{"formula": "wurtzite ZnO", "sg": "P63mc", "case": "Co on Zn's site, in the growth that favours it most", "xc": "r2SCAN with HSE06 band edges", "remark": "further charges may be stable", "E_form at the VBM (q = +1) [eV]": -1.22, "E_form at the VBM (q = 0) [eV]": 0.23}
{"formula": "pyrochlore KOs2O6", "xc": "rev-vdW-DF2", "magnetic moment [μB/atom]": 0.00}